{"formula": "V4KCs3N8", "sg": "P-4m2", "xc": "DFT-r2SCAN", "mean electron mass [electron masses]": 0.26}
{"formula": "MnCr3", "sg": "Immm", "xc": "DFT-r2SCAN", "interband ε2 (3 eV)": 18, "interband ε2 (5 eV)": 11}
{"formula": "SrCaAl2Si2N6", "sg": "P1", "xc": "DFT-r2SCAN", "energy above hull [meV/atom]": 12, "cohesive energy [eV/atom]": 5.58, "density [g/cm³]": 3.71}
{"formula": "alpha-germanium monotelluride", "sg": "R3m", "case": "sodium interstitial, in the growth that favours it most", "xc": "r2SCAN+rVV10 with HSE06 band edges", "formation energy with Fermi level in mid gap [eV]": 2.13}
{"formula": "ordered InP0.5Sb0.5", "sg": "P-4m2", "case": "at 4.5 GPa", "xc": "DFT-HSE06", "calculated band gap [eV]": 0.00}
{"formula": "Fe2Sr2Si2C", "sg": "C2/m", "xc": "r2SCAN+SOC", "magnetic anisotropy constant [MJ/m³]": 0.068, "magnetic anisotropy energy [meV per magnetic atom]": 0.028}
{"formula": "AlGa2", "sg": "P4/mmm", "xc": "DFT-HSE06", "remark": "doubtful", "density of states within about 0.2 eV of the Fermi level [states/eV per atom]": 0.362}
{"formula": "CoCaGe", "sg": "P4/nmm", "case": "at 6 GPa", "xc": "PET-OMAD-S (machine-learned potential)", "volume [Å³ per atom]": 16.9}
{"formula": "Ga2PdBr4Cl4", "sg": "C2/m", "xc": "DFT-HSE06", "calculated least direct gap [eV]": 2.89, "calculated band gap with spin-orbit coupling [eV]": 2.83}
{"formula": "tetragonal Ni3P (110) grown on fcc Ni (111)", "xc": "r2SCAN+rVV10", "work of separation [J/m²]": 3.50, "shortest distance across [Å]": 2.26, "contact potential [eV]": -0.0860}
{"formula": "Zn8Au2Ir", "sg": "Immm", "xc": "DFT-r2SCAN", "width of hyperbolic range [eV]": 0.00, "mean interband ε2 from 800 to 2500 nm": 44}
{"formula": "RhIrZnSn", "sg": "F-43m", "xc": "DFT-r2SCAN", "nearest neighbours (Ir–Zn) [Å]": 2.70, "nearest neighbours (Rh–Sn) [Å]": 2.70, "nearest neighbours (Rh–Zn) [Å]": 2.70}
{"formula": "lanthanum zirconate", "sg": "C2/m", "case": "aluminum substitutional on zirconium", "xc": "r2SCAN with HSE06 band edges", "remark": "further charges may be stable", "zero phonon line (electron capture at charge 0) [eV]": 4.53}
{"formula": "Ga2AuMgBa", "sg": "Imm2", "xc": "DFT-r2SCAN", "bulk modulus [GPa]": 55}
{"formula": "Fe2AgS3", "sg": "P2_1/c", "xc": "DFT-r2SCAN", "shear modulus [GPa]": 16.1, "Young's modulus [GPa]": 43.7, "Poisson ratio": 0.36, "density [g/cm³]": 4.23, "hydrostatic bulk modulus [GPa]": 49.6, "universal anisotropy index": 0.43, "measured": "Fe2AgS3 (argentopyrite, Pmmn): density 4.27 g/cm³ (X-ray density)"}
{"formula": "In2CoTe4", "sg": "I-42m", "xc": "r2SCAN+rVV10 shifted to the HSE06 gap", "refractive index at 589 nm (across c)": 3.83, "refractive index at 589 nm (along c)": 4.22}